Calculations on Ba2Cu3RhF12 (space group R-3m) with r²SCAN+U yield a spin polarization P of the electric current of -100 %.
Calculations on RbRu2O6 (space group P-31m) with r²SCAN yield a ρ of 4.40 g/cm³, a formation energy with respect to competing phases of 30 meV/atom, an E_coh per atom of 4.57 eV per atom and a density of states at the Fermi level of 0.19 per eV per atom.
With r²SCAN+rVV10, we obtain for BaPb3Te4 (space group R-3m) (temperature: 300) a r2SCAN Boltzmann-transport lattice thermal conductivity κl along the best-conducting direction at 300 K of 0.85 W m⁻¹ K⁻¹, a directionally averaged lattice thermal conductivity κl at 300 K for a monoisotopic composition (Peierls–Boltzmann equation, r2SCAN) of 0.84 W m⁻¹ K⁻¹, a 4ph scattering rate Γ_4ph normalised by the total rate for heat-carrying modes at 300 K (BTE with r2SCAN force constants) of 15.2 %, a cutoff MFP giving half of the total lattice thermal conductivity at 300 K by the BTE with the r2SCAN meta-GGA of 9.0 nm, a κL along a at 300 K (BTE, r2SCAN) of 0.85 W m⁻¹ K⁻¹ and a κ_lat,b (300 K, BTE, r2SCAN) of 0.85 W m⁻¹ K⁻¹.
Calculations on CuInSiS4 (space group I-4) with PET-OMAD-S+D3(BJ) (machine-learned potential) yield a ΔEf of -0.67 eV per atom.
Calculations on Ti2Mo2CN (space group Imm2) with GGA-PBEsol yield a speed of sound (longitudinal, polycrystalline) of 7.011 km/s, a transverse elastic wave velocity in the polycrystal of 3.769 km/s and an elastic-constant Debye temperature TD of 543.7 K.
With r²SCAN, we obtain for BaGa2SiS6 (space group P1) an average Bader volume of Ba of 28.4 Å3, an average Bader volume of Ga of 12.3 Å3, an average Bader volume of Si of 5.6 Å3 and an average Bader volume of S of 29.0 Å3.
With HSE, we obtain for interstitial H (H_i) in Ag2GaAlSe4 (space group I-4) a (-/+) transition level above the valence band of 1.44 eV and a (-/+) transition level below the conduction band of 0.44 eV.
With GGA-PBEsol, we obtain for In5Sn(10-10) (space group R32) (slab thickness = 6.6 Å) an average nearest-neighbor distance ⟨dNN⟩ of 3.074 angstrom, a slab thickness d between the centres of the outermost atoms of 5.497 angstrom and a separation of the closest pair of atoms of 2.984 angstrom.
With r²SCAN, we obtain for YbAl3CmO7 (space group Cmm2) a formation energy per atom including spin-orbit coupling of -3.335 eV per atom.
Calculations on Ti5Sn3B (space group P63/mcm) with r²SCAN yield an ε2 at 0.5 eV excluding the intraband (Drude) term of 45, an ε2 at 0.75 eV excluding the intraband (Drude) term of 28, an ε2 at 1 eV excluding the intraband (Drude) term of 29, an ε2 at 1.25 eV excluding the intraband (Drude) term of 22, an ε2 at 1.5 eV excluding the intraband (Drude) term of 22 and an ε2 at 2 eV excluding the intraband (Drude) term of 20.
With r²SCAN shifted to the HSE06 gap, we obtain for CsRbNbF6 (space group P-31c) a n(E ⊥ c) at 589 nm of 1.48 and a RI at 589 nm (along c) of 1.47.
With r²SCAN, we obtain for Sc5P2 (space group P-1) a calculated band-gap energy of 0.00 eV.
Calculations on Ti2O(PO4)2 (space group C2/m) (temp. 600 K) with r²SCAN yield a median group velocity of heat-carrying phonons along the direction of lowest thermal conductivity of 2.4 km/s and a median lifetime of the phonons responsible for heat conduction along the hardest heat-flow direction of 3.1 ps.
Calculations on K2PbCeBr8 (space group P2/m) with r²SCAN+rVV10 yield an atomic volume of 37.6 Å3/atom.
With r²SCAN+rVV10, we obtain for AsPSe4 (space group C2/c) a ΔEf of 0.03 eV per atom.
Calculations on PtCuAgAu (space group P4mm) with r²SCAN yield an atomic volume of 15.3 Å3/atom.
Calculations on CdIr2Sn2 (space group P-3m1) ((0001)-plane biaxial strain: +3%) with r²SCAN yield an out-of-plane strain normal to (0001) of -2.571 %.
With r²SCAN, we obtain for MgSc2TaN4 (space group P2/m) a bandwidth of hyperbolic dispersion of 0.37 eV and a mean interband ε″ (800–2500 nm) of 1.4.
With r²SCAN+rVV10 with HSE06 band edges, we obtain for a native Br interstitial (Br_i) in Mg2BrCl3 (space group R-3m) a number of unpaired electrons per defect of charge +1 of 0.00, a number of unpaired electrons per defect of charge 0 of 1 and a number of unpaired electrons per defect of charge -1 of 0.00.
Calculations on a neutral Zn vacancy in CaZn7O8 (space group P3m1) (site 3d at 0.5 0.5 1.0, Zn-rich) with r²SCAN yield a change in total magnetic moment of 0.0 μ_B.
With HSE, we obtain for InSbCl6 (space group C2/m) a calculated minimum direct energy gap of 2.831 eV.
With r²SCAN, we obtain for Sc2HfCu3 (space group Cmmm) a reflectance at a wavelength of 450 nm of 33 %, a reflectance at a wavelength of 550 nm of 40 %, a reflectance at a wavelength of 633 nm of 47 % and a reflectance at a wavelength of 650 nm of 48 %.
With HSE, we obtain for Ga2Al3NAs4 (space group R3m) a calculated band-gap energy of 0.27 eV.
Calculations on NdWN3 (space group Pna21) with r²SCANh, of the electrons alone, at long wavelengths yield a refractive index anisotropy (Δn) of 0.324 and a refractive index of 3.223.
With HSE, we obtain for Hf2Zn2Ga (space group Cmmm) a density of electronic states g(E) within roughly 0.2 eV on either side of the Fermi level of 0.322 states/eV per atom.
With r²SCAN+U, we obtain for spinel cadmium iron oxide (space group Fd-3m) a ΔEf of -1.58 eV per atom. Measurements on CdFe2O4 (Fd-3m) find a formation enthalpy of -1069.8 kJ/mol, or -1.584 eV/atom.
Calculations on Li2Tl3AgIn6Se12 (space group I-4) with r²SCAN+rVV10 yield a ρ of 5.83 g/cm³, a formation energy with respect to competing phases of 95 meV/atom and an E_coh per atom of 3.24 eV per atom.
Calculations on RbY(SO4)2 (space group P-3) with r²SCAN yield an average Bader volume of Rb of 27.3 Å3, an average Bader volume of Y of 12.6 Å3, an average Bader volume of S of 3.5 Å3 and an average Bader volume of O of 17.7 Å3.
Calculations on MnAuAl (space group P63/mmc) with r²SCAN yield a magnetic moment per atom of 0.00 μ_B/atom.
With WC, we obtain for hcp Al (space group P63/mmc) (+1.8% shear strain between [0001] and [11-20]) a density of electronic states g(E) within roughly 0.2 eV on either side of the Fermi level of 0.416 states/eV per atom and an average electron speed at the Fermi level of 14.53 10⁵ m/s.
Calculations on MnPO4·H2O (space group C2/c) (at 300 K) with r²SCAN+U yield a third-order force as a percentage of the second-order force for classical thermal displacements of 15.
With GGA-PBEsol, we obtain for GeSi3 (space group P3m1) (at 8 GPa) a lowest zone-center optical phonon frequency (negative if imaginary) of 60.85 cm⁻¹.